elpasolite Rb₂NaYF₆, holes by HSE06+SOC (remark: The holes are so heavy that they may hop rather than move in bands, which the calculation assumes) → Seebeck coefficient S at T = 900 K and doping concentration 1e+18 cm⁻³ 907 μV K⁻¹, Seebeck coefficient S at T = 900 K and doping concentration 1e+19 cm⁻³ 708 μV K⁻¹, Seebeck coefficient S at T = 900 K and doping concentration 1e+20 cm⁻³ 510 μV K⁻¹, Seebeck coefficient S at T = 900 K and doping concentration 1e+21 cm⁻³ 311 μV K⁻¹
Ir3Si in I4/mcm by r2SCAN meta-GGA → color coordinate L* 80, a* value 3, b* (CIELAB color) -2, C* 3
Ni5PdGa2 in Pbam by r2SCAN+SOC → orbital magnetic moment of palladium with spins along c 0.005 Bohr magnetons, m_orb(Pd) for M ∥ b 0.004 Bohr magnetons
amorphous Ta₂O₅-doped ZrO₂ (17 mol% Ta₂O₅) by r2SCAN+rVV10 (remark: a learned potential made the glass; this method failed its lab check; its conductivities tend to be low) → Allen–Feldman κ at 600 K 1.07 W/mK
Ca₂Fe₂C₃ in C2/m by r2SCAN meta-GGA → unscreened Drude plasma frequency ħω_p 3.55 eV, smallest eigenvalue of the unscreened plasma frequency tensor 1.96 eV, lowest plasmon energy ħω_pl 10.59 eV, solar absorptance of an opaque sample 54 %, VLT (10 nm film) 32 %, width of the hyperbolic region 0.00 eV
Ge-I, substitutional ruthenium impurity (RuGe) by r2SCAN with HSE06 band edges (remark: further charges may be stable) → (−1/0) level relative to the valence band maximum 0.54 eV, (−1/0) level's depth below the conduction band minimum 0.23 eV
Ta₃Mo₂Au in P4/mmm by r2SCAN meta-GGA → bulk resistivity times mean free path along the axis where the product is largest 10.2 ×10⁻¹⁶ Ω m²
BaIr₄B₄ in P4₂/n by r2SCAN meta-GGA → color coordinate L* 74, a* value 0.00, b* (CIELAB color) 1, C* 1
VIrSi (001) in Pnma, outermost layer V, subsurface Si by r2SCAN meta-GGA → mean in-plane tensile surface stress 0.4 N/m
RaMnSbF in P4/nmm by r2SCAN+rVV10 shifted to the HSE06 gap → n_o(589 nm) 3.21, RI at 589 nm (along c) 2.86
Y₃Co₄Al₄ in I4̄3m by r2SCAN meta-GGA → Al-site V_zz -3.18 ×10²¹ V/m², EFG asymmetry (Al) 0.04, absolute value of eQV_zz/h at the aluminum nucleus 11.3 MHz, max. NQR freq. (Al) 3.38 MHz
BaPt₂O₆ in P3̄1m by r2SCAN meta-GGA → elastic stiffness C11 182 GPa, elastic stiffness C12 109 GPa, elastic stiffness C13 60.1 GPa, elastic stiffness C33 106 GPa, elastic stiffness C44 33.2 GPa, elastic stiffness C15 13.0 GPa
CsIrP₄O₁₂ in P2₁ by r2SCAN meta-GGA → O 2p orbital occupancy per atom 4.8, normalized first moment of the occupied O 2p projected density of states about the VBM -4.92 eV
Ba₄Sn₁₁OsO₁₆ in P1 by r2SCAN meta-GGA → bulk modulus B_0 35 GPa
C₁₄H₆Br₂O₂ in P1̄, pressurized to 2 GPa by r2SCAN+D3(BJ) → computed smallest valence-to-conduction band gap at the same k-point 1.310 eV
Ag2MnCr2S6 in C2/m by r2SCAN meta-GGA → mean phonon frequency ⟨ω⟩ for Ag atoms 78 cm-1, mean phonon frequency ⟨ω⟩ for Mn atoms 237 cm-1, mean phonon frequency ⟨ω⟩ for Cr atoms 239 cm-1, mean phonon frequency ⟨ω⟩ for S atoms 271 cm-1